Formula & Symmetry & Theory & Result \\
\hline
AuSbSr & P$\bar{6}$m2 & r2SCAN+rVV10 & Sr 4d partial density of states at the Fermi level per eV per Sr atom 0.35; Au 5d partial density of states at the Fermi level per eV per Au atom 0.030; Sb 5s partial density of states at the Fermi level per eV per Sb atom 0.005; Sb 5p partial density of states at the Fermi level per eV per Sb atom 0.10 \\
6H-Al$_3$Pu & - & DFT (r2SCAN) & Pu 6d partial density of states at the Fermi level per eV per Pu atom 0.38; Pu 5f partial density of states at the Fermi level per eV per Pu atom 2.18; Al 3p partial density of states at the Fermi level per eV per Al atom 0.17 \\
Sr6Sb3O2 & I4/mmm & r2SCAN+rVV10 & Sr 4d partial density of states at the Fermi level per eV per Sr atom 0.17; Sb 5s partial density of states at the Fermi level per eV per Sb atom 0.003; Sb 5p partial density of states at the Fermi level per eV per Sb atom 1.40; O 2p partial density of states at the Fermi level per eV per O atom 0.080 \\
BaGa$_2$Mg$_6$ & P4/mmm & DFT (r2SCAN) & Ba 5d partial density of states at the Fermi level per eV per Ba atom 0.51; Ga 4s partial density of states at the Fermi level per eV per Ga atom 0.071; Ga 4p partial density of states at the Fermi level per eV per Ga atom 0.55 \\
LaWGe3 & P63/mmc & DFT (r2SCAN) & La 5d partial density of states at the Fermi level per eV per La atom 0.14; La 4f partial density of states at the Fermi level per eV per La atom 0.11; W 5d partial density of states at the Fermi level per eV per W atom 0.56; Ge 4s partial density of states at the Fermi level per eV per Ge atom 0.014; Ge 4p partial density of states at the Fermi level per eV per Ge atom 0.13 \\
Lu$_2$S$_6$Sc$_3$ & C2/m & DFT (r2SCAN) & Lu 5d partial density of states at the Fermi level per eV per Lu atom 0.50; Lu 4f partial density of states at the Fermi level per eV per Lu atom 0.003; Sc 3d partial density of states at the Fermi level per eV per Sc atom 0.97; S 3p partial density of states at the Fermi level per eV per S atom 0.067 \\
BiP$_5$Sc$_7$ & Cmcm & DFT (r2SCAN) & Sc 3d partial density of states at the Fermi level per eV per Sc atom 0.45; Bi 6s partial density of states at the Fermi level per eV per Bi atom 0.003; Bi 6p partial density of states at the Fermi level per eV per Bi atom 0.085; P 3p partial density of states at the Fermi level per eV per P atom 0.045 \\
BaFeO$_6$Ru & P312 & r2SCAN+U & Ba 5d partial density of states at the Fermi level per eV per Ba atom 0.013; Fe 3d partial density of states at the Fermi level per eV per Fe atom 0.20; Ru 4d partial density of states at the Fermi level per eV per Ru atom 0.19; O 2p partial density of states at the Fermi level per eV per O atom 0.16 \\
CaGaSrZn & Amm2 & DFT (r2SCAN) & Sr 4d partial density of states at the Fermi level per eV per Sr atom 0.86; Ca 3d partial density of states at the Fermi level per eV per Ca atom 0.51; Zn 3d partial density of states at the Fermi level per eV per Zn atom 0.009; Ga 4s partial density of states at the Fermi level per eV per Ga atom 0.016; Ga 4p partial density of states at the Fermi level per eV per Ga atom 0.96 \\
TiNi9Si2 & P4/mmm & DFT (r2SCAN) & Ti 3d partial density of states at the Fermi level per eV per Ti atom 0.088; Ni 3d partial density of states at the Fermi level per eV per Ni atom 0.47; Si 3p partial density of states at the Fermi level per eV per Si atom 0.12 \\
Cu$_2$MgZr$_2$ & P4/mbm & DFT (r2SCAN) & Zr 4d partial density of states at the Fermi level per eV per Zr atom 1.24; Cu 3d partial density of states at the Fermi level per eV per Cu atom 0.15 \\
Co$_6$CrTi$_5$ & Cmmm & DFT (r2SCAN) & Ti 3d partial density of states at the Fermi level per eV per Ti atom 0.49; Cr 3d partial density of states at the Fermi level per eV per Cr atom 0.39; Co 3d partial density of states at the Fermi level per eV per Co atom 0.15 \\
O$_4$PdRh & Fdd2 & DFT (r2SCAN) & Pd 4d partial density of states at the Fermi level per eV per Pd atom 0.14; Rh 4d partial density of states at the Fermi level per eV per Rh atom 0.40; O 2p partial density of states at the Fermi level per eV per O atom 0.14 \\
Ba2Pt6SnSi & C2/m & DFT (r2SCAN) & Ba 5d partial density of states at the Fermi level per eV per Ba atom 0.15; Pt 5d partial density of states at the Fermi level per eV per Pt atom 0.18; Sn 5s partial density of states at the Fermi level per eV per Sn atom 0.027; Sn 5p partial density of states at the Fermi level per eV per Sn atom 0.33; Si 3p partial density of states at the Fermi level per eV per Si atom 0.27 \\
SmZn$_5$ & P6/mmm & DFT (r2SCAN) & Sm 5d partial density of states at the Fermi level per eV per Sm atom 0.84; Zn 3d partial density of states at the Fermi level per eV per Zn atom 0.007 \\
Dy$_5$Sb$_3$ & P6$_3$/mcm & r2SCAN+rVV10 & Dy 5d partial density of states at the Fermi level per eV per Dy atom 0.96; Sb 5s partial density of states at the Fermi level per eV per Sb atom 0.006; Sb 5p partial density of states at the Fermi level per eV per Sb atom 0.083 \\
B$_4$TiV$_3$ & Pmm2 & DFT (r2SCAN) & Ti 3d partial density of states at the Fermi level per eV per Ti atom 0.43; V 3d partial density of states at the Fermi level per eV per V atom 0.58; B 2p partial density of states at the Fermi level per eV per B atom 0.038 \\
Fe$_2$Ge & P$\bar{6}$2m & DFT (r2SCAN) & Fe 3d partial density of states at the Fermi level per eV per Fe atom 0.50; Ge 4s partial density of states at the Fermi level per eV per Ge atom 0.021; Ge 4p partial density of states at the Fermi level per eV per Ge atom 0.12 \\
In$_3$Pt$_{12}$W & P4/mmm & DFT (r2SCAN) & W 5d partial density of states at the Fermi level per eV per W atom 1.16; Pt 5d partial density of states at the Fermi level per eV per Pt atom 0.51; In 5s partial density of states at the Fermi level per eV per In atom 0.047; In 5p partial density of states at the Fermi level per eV per In atom 0.091 \\
ordered Hf$_{2.5}$Ti$_{2.5}$Si$_3$ & Amm2 & DFT (r2SCAN) & Hf 5d partial density of states at the Fermi level per eV per Hf atom 0.37; Ti 3d partial density of states at the Fermi level per eV per Ti atom 0.81; Si 3p partial density of states at the Fermi level per eV per Si atom 0.052 \\
C$_2$Nb$_3$P$_2$V & P3m1 & DFT (r2SCAN) & Nb 4d partial density of states at the Fermi level per eV per Nb atom 0.48; V 3d partial density of states at the Fermi level per eV per V atom 0.94; C 2p partial density of states at the Fermi level per eV per C atom 0.083; P 3p partial density of states at the Fermi level per eV per P atom 0.11 \\
La10Sn3Te3 & P-62m & DFT (r2SCAN) & La 5d partial density of states at the Fermi level per eV per La atom 0.84; La 4f partial density of states at the Fermi level per eV per La atom 0.079; Sn 5s partial density of states at the Fermi level per eV per Sn atom 0.006; Sn 5p partial density of states at the Fermi level per eV per Sn atom 0.15; Te 5s partial density of states at the Fermi level per eV per Te atom 0.005; Te 5p partial density of states at the Fermi level per eV per Te atom 0.048 \\
Au$_5$Zn$_4$ & Immm & DFT (r2SCAN) & Au 5d partial density of states at the Fermi level per eV per Au atom 0.063; Zn 3d partial density of states at the Fermi level per eV per Zn atom 0.005 \\
Ag$_4$La$_{11}$Mg$_9$ & Cmmm & DFT (r2SCAN) & La 5d partial density of states at the Fermi level per eV per La atom 1.41; La 4f partial density of states at the Fermi level per eV per La atom 0.13; Ag 4d partial density of states at the Fermi level per eV per Ag atom 0.047 \\
AgPt$_2$S$_4$ & Fd$\bar{3}$m & DFT (r2SCAN) & Ag 4d partial density of states at the Fermi level per eV per Ag atom 0.090; Pt 5d partial density of states at the Fermi level per eV per Pt atom 0.81; S 3p partial density of states at the Fermi level per eV per S atom 0.52 \\
Al$_2$Ir$_2$Mg & P4/mbm & DFT (r2SCAN) & Ir 5d partial density of states at the Fermi level per eV per Ir atom 0.29; Al 3p partial density of states at the Fermi level per eV per Al atom 0.18 \\
orthorhombic Sr$_6$RhPd & #38 & r2SCAN+rVV10 & Sr 4d partial density of states at the Fermi level per eV per Sr atom 0.52; Rh 4d partial density of states at the Fermi level per eV per Rh atom 0.29; Pd 4d partial density of states at the Fermi level per eV per Pd atom 0.073 \\
GaRhZn & Pmmm & DFT (r2SCAN) & Rh 4d partial density of states at the Fermi level per eV per Rh atom 0.33; Zn 3d partial density of states at the Fermi level per eV per Zn atom 0.010; Ga 4s partial density of states at the Fermi level per eV per Ga atom 0.028; Ga 4p partial density of states at the Fermi level per eV per Ga atom 0.26 \\
ScVZn4 & F-43m & DFT (r2SCAN) & Sc 3d partial density of states at the Fermi level per eV per Sc atom 0.44; V 3d partial density of states at the Fermi level per eV per V atom 0.72; Zn 3d partial density of states at the Fermi level per eV per Zn atom 0.009 \\
CuRhY$_2$ & Amm2 & DFT (r2SCAN) & Y 4d partial density of states at the Fermi level per eV per Y atom 0.90; Rh 4d partial density of states at the Fermi level per eV per Rh atom 0.28; Cu 3d partial density of states at the Fermi level per eV per Cu atom 0.077 \\
Lu$_8$Te & P$\bar{6}$2m & DFT (r2SCAN) & Lu 5d partial density of states at the Fermi level per eV per Lu atom 0.84; Lu 4f partial density of states at the Fermi level per eV per Lu atom 0.002; Te 5s partial density of states at the Fermi level per eV per Te atom 0.013; Te 5p partial density of states at the Fermi level per eV per Te atom 0.078 \\
AgAuGa & P$\bar{6}$m2 & DFT (r2SCAN) & Ag 4d partial density of states at the Fermi level per eV per Ag atom 0.067; Au 5d partial density of states at the Fermi level per eV per Au atom 0.12; Ga 4s partial density of states at the Fermi level per eV per Ga atom 0.11; Ga 4p partial density of states at the Fermi level per eV per Ga atom 0.42 \\